Task: estimate the PBEsol+DMFT result for Ag1 F6 Pd1 Rb2 [I4/mmm].
Answer: largest lasting moment of a d shell in the paramagnet 1.173 μB and largest instantaneous moment of a d shell 1.563 μB

Task: estimate the r2SCAN+rVV10 result for a hexagonal NbSi$_{2}$(10$\bar{1}$0)/orthorhombic MgSiN$_{2}$(100) stack (remark: this method failed a lab check: work of separation).
Answer: work of separation 2.89 J/m²

Task: estimate the DFT (r2SCAN) result for In1 La5 Y2 [Fmm2].
Answer: bulk modulus 34 GPa

Q: What does r2SCAN + spin-orbit coupling give for O4 Pb1 Y2 [Fd$\bar{3}$m]?
A: The valence spin splitting is 0.00 meV, the valence spin splitting coefficient α is 0.00 eV Å, the conduction spin splitting is 0.00 meV and the conduction spin splitting coefficient α is 0.00 eV Å.

Task: estimate the rev-vdW-DF2 result for Al1 N3 Sc2 [P$\bar{3}$m1].
Answer: volume 10.4 Å³ per atom

Q: What does DFT (r2SCAN) give for a chemically disordered alloy of Y$_{0.75}$Bi$_{0.25}$F$_{3}$ [Pnma]?
A: The mean nearest neighbour distances (Y–F) is 2.33 Å and the mean nearest neighbour distances (Bi–F) is 2.40 Å.

Q: What does PBEsol + spin-orbit coupling give for Zr3RhIrIn3 [P-6]?
A: The phonon energy below which half of the resistivity at 77 K lies is 12 meV.

Task: estimate the PET-MAD-S 1.6 (machine-learned potential) result for Rb4PdPtH4 [Cmmm].
Answer: lowest optical phonon at the zone centre (negative if imaginary) 37.69 cm⁻¹

Q: What does r2SCAN+rVV10 give for the (0001) surface of AuSb [P63/mmc]?
A: The surface energy is 0.54 J/m².

Q: What does DFT (PBEsol) give for RuRhCo [Pmm2]?
A: The density of states within about 0.2 eV of the Fermi level is 1.378 states/eV per atom, the spin polarisation near the Fermi level is -6.23 % and the largest spin moment on one atom is 1.424 μB.

Task: estimate the PBEsol+DMFT result for Ni1 P1 Rh1 [P4/nmm].
Answer: largest lasting moment of a d shell in the paramagnet 0.033 μB and largest instantaneous moment of a d shell 1.188 μB

Q: What does DFT (r2SCAN) give for As3 Cr1 Mo1 [C2/m]?
A: The log moment slope with log volume is 1.51 and the hydrostatic bulk modulus is 90.0 GPa.